DFT-r2SCAN gives potassium azide (KN3) (space group R-3m, no. 166) a unit cell volume (hexagonal axes) of 243.2 Å³ and a number of atoms in the cell of 12.
r2SCAN+U predicts that calcium manganese oxide (CaMn2O4) (space group Pnma, no. 62) has a unit cell volume of 304.4 Å³, a number of formula units Z of 4 and a volume per atom of 10.87 Å³.
PET-OMat-S (machine-learned potential) predicts that ScCu2In3 intermetallic (space group P6/mmm, no. 191) has a unit cell volume (6 atoms) of 122.2 Å³.
r2SCAN+D3(BJ) predicts that indium(II) sulfide (InS) (space group P6_3/mmc, no. 194) has a unit cell volume of 211.9 Å³, a number of formula units Z of 4 and a volume per atom of 26.49 Å³.